Simulation summary

Crystal, Symmetry, Method, Result
HgMnSeTe, P3m1, LDA, cell volume V 110.9 Å³; number of atoms in the cell 4
Fe3CoPt4, C2/m, GGA-PBE, cell volume V (Z = 2) 222.4 Å³; volume per atom 13.90 Å³